Simulation summary

[DFT-PBEsol] NaCl-type SrO: density = 5.085 g/cm³, mean distance to the nearest neighbour = 2.567 Å, lattice constant a = 5.134 Å, mean distance from the O site to its 6 nearest neighbours = 2.567 Å; vs experimental value: density 5.1 g/cm³ (cubic, 298 K), a = 5.144 Å (rock-salt)
[DFT-r2SCAN] BaAg2Sb2 [I4/mmm]: density = 7.22 g/cm³, energy above competing phases = -20 meV/atom, cohesive energy = 3.15 eV/atom, states at Fermi level = 0.22 per eV per atom
[DFT-r2SCAN] TiCo3B2 [P6/mmm]: density = 7.10 g/cm³, energy above competing phases = 189 meV/atom, cohesive energy = 5.58 eV/atom, states at Fermi level = 0.44 per eV per atom
[DFT-r2SCAN] CoFeMo2N4 [P21/m]: density = 7.80 g/cm³, energy above competing phases = 6 meV/atom, cohesive energy = 5.35 eV/atom, states at Fermi level = 0.10 per eV per atom
[DFT-r2SCAN] LiSr4HgTlF [P4/nmm], spin-restricted: density = 5.01 g/cm³, cohesive energy = 2.59 eV/atom, states at Fermi level = 0.65 per eV per atom
[DFT-r2SCAN] Li3Ni4CrO8 [C2/m]: density = 5.25 g/cm³, energy above competing phases = 9 meV/atom, cohesive energy = 4.78 eV/atom, states at Fermi level = 0.18 per eV per atom
[DFT-r2SCAN] MgNi2O4 [Imma]: density = 4.95 g/cm³, energy above competing phases = -15 meV/atom, cohesive energy = 4.84 eV/atom
[DFT-r2SCAN] alpha-AlPO4: density = 2.61 g/cm³, energy above competing phases = -81 meV/atom, cohesive energy = 5.92 eV/atom; vs experimental value: density 2.62 g/cm³ (berlinite, 298 K)
[DFT-r2SCAN] Ce2Al3Sn3 [Pmmm]: density = 6.36 g/cm³, energy above competing phases = 60 meV/atom, cohesive energy = 4.00 eV/atom, states at Fermi level = 0.90 per eV per atom
[DFT-r2SCAN] CsTiF5 [P4/m]: density = 3.39 g/cm³, energy above competing phases = 42 meV/atom, cohesive energy = 4.97 eV/atom
[DFT-PBE] TiCu4In [F-43m]: density = 8.08 g/cm³, energy above competing phases = 28 meV/atom, cohesive energy = 3.67 eV/atom, states at Fermi level = 1.00 per eV per atom
[DFT-PBEsol] rock-salt SrS: density = 3.739 g/cm³, mean distance to the nearest neighbour = 2.984 Å, lattice constant a = 5.968 Å, mean distance from the Sr site to its 6 nearest neighbours = 2.984 Å; vs experimental value: density 3.7 g/cm³ (NaCl type), a = 6.019 Å